Calculated properties

TiFe3PtNi [Amm2] by LAK (remark: doubtful; another spin order may be lower) → total magnetic moment 7.44 μB/formula unit